Calculated properties

r²SCAN gives tetragonal Ru2 Si1 Ti1 (space group P4/mmm) a magnitude of the Ti quadrupole coupling constant of 12.8 MHz, a highest NQR transition frequency for Ti of 2.75 MHz, an electric field gradient V_zz at Si of 2.13 ×10²¹ V/m² and an EFG asymmetry parameter η at the Si site of 0.00.

r²SCAN gives tetragonal In1 Ti6 Zn1 (space group P4/mmm) a magnitude of the In quadrupole coupling constant of 7.90 MHz and a highest NQR transition frequency for In of 1.32 MHz.

r²SCAN predicts that tetragonal Ge2 La2 N1 Y2 (space group I4/mmm) has a magnitude of the N quadrupole coupling constant of 1.58 MHz and a highest NQR transition frequency for N of 1.18 MHz.

r²SCAN predicts that tetragonal Al1 Ca2 Ge3 Pt4 (space group P-4m2) has a magnitude of the Al quadrupole coupling constant of 5.06 MHz and a highest NQR transition frequency for Al of 1.52 MHz.

r²SCAN gives orthorhombic Al1 Ga5 Sc2 (space group Pbam) a magnitude of the Al quadrupole coupling constant of 6.84 MHz and a highest NQR transition frequency for Al of 2.05 MHz.

r²SCAN predicts that monoclinic Cs3 Ge2 Rb1 Zn2 (space group Pm) has a magnitude of the Zn quadrupole coupling constant of 41.4 MHz and a highest NQR transition frequency for Zn of 12.2 MHz.

r²SCAN gives rhombohedral Au15 Ba2 In2 (space group R-3m) a magnitude of the In quadrupole coupling constant of 198 MHz and a highest NQR transition frequency for In of 33.0 MHz.

r²SCAN gives Ca3Mn4Si4 (space group I-43m) a magnitude of the Mn quadrupole coupling constant of 28.6 MHz, a highest NQR transition frequency for Mn of 7.68 MHz, an electric field gradient V_zz at Si of -3.56 ×10²¹ V/m² and an EFG asymmetry parameter η at the Si site of 0.36.

r²SCAN+rVV10 predicts that monoclinic H1 I1 Rb1 (space group C2/m) has a magnitude of the H quadrupole coupling constant of 0.210 MHz, a highest NQR transition frequency for H of 0.159 MHz, an electric field gradient V_zz at I of -1.09 ×10²¹ V/m², an EFG asymmetry parameter η at the I site of 0.60, a magnitude of the I quadrupole coupling constant of 18.1 MHz and a highest NQR transition frequency for I of 5.12 MHz.

r²SCAN predicts that TiNi14Cu (space group P4/mmm) has a magnitude of the Cu quadrupole coupling constant of 0.877 MHz and a highest NQR transition frequency for Cu of 0.439 MHz.